Crystal & Space group & Functional & Result \\
\hline
InTi$_{5}$N$_{4}$ & P6$_{3}$/mmc & r2SCAN meta-GGA & unit cell volume (Z = 2) 227.2 Å³ \\
Pb4Te3Se & Pm-3m & DFT (PBEsol) & unit cell volume (8 atoms) 256.1 Å³ \\
ordered Mg$_{0.5}$Zn$_{0.5}$Se & R3m & MACE-MPA-0 (machine-learned potential) & unit cell volume (hexagonal axes) 305.7 Å³; number of atoms in the cell 12; volume per atom 25.47 Å³ \\
Ga$_{2}$Al$_{2}$Te$_{3}$Se$_{3}$ & Cm & vdW-DF3-opt2 & unit cell volume 520.2 Å³; number of formula units Z 2; volume per atom 26.01 Å³ \\
Ba$_{5}$Cl$_{2}$Br$_{8}$ & P4/n & PET-MAD-S 1.6 (machine-learned potential) & unit cell volume 1064 Å³; number of formula units Z 2; volume per atom 35.48 Å³ \\
Sc2SO6 & P212121 & r2SCAN meta-GGA & unit cell volume (Z = 4) 357.1 Å³ \\
fcc rhodium & - & DFT (PBE) & unit cell volume (4 atoms) 56.24 Å³; volume per atom 14.06 Å³ \\
LaOsBH & P4/nmm & r2SCAN meta-GGA & unit cell volume (8 atoms) 127.8 Å³ \\
trirutile-type nickel tantalate & - & r²SCAN+D4 & unit cell volume (18 atoms) 202.0 Å³ \\
dizirconium carbide (Zr$_{2}$C) & P$\bar{3}$m1 & r2SCAN meta-GGA & unit cell volume 52.38 Å³; number of formula units Z 1 \\
rock-salt thorium mononitride & Fm$\bar{3}$m & PET-OMATPES (a learned potential that was trained on r²SCAN), at its own relaxed structure and not DFT's & unit cell volume 138.2 Å³; number of formula units Z 4; volume per atom 17.27 Å³ \\
FrPtCl$_{6}$ & R$\bar{3}$m & r2SCAN meta-GGA & unit cell volume (hexagonal axes) 737.9 Å³; number of atoms in the cell 24 \\
C14 Laves phase LuOs$_{2}$ & - & r2SCAN meta-GGA & unit cell volume 207.8 Å³; number of atoms in the cell 12 \\
KLaTiS$_{4}$ & P2$_{1}$/m & r²SCAN+rVV10 & unit cell volume 373.0 Å³; number of atoms in the cell 14; volume per atom 26.64 Å³ \\
KTlNpCl$_{6}$ & P$\bar{3}$1c & r²SCAN+U & unit cell volume (Z = 2) 630.2 Å³ \\
MgZnTe$_{2}$ & P4/mmm & DFT (PBE) & unit cell volume 101.8 Å³; number of formula units Z 1 \\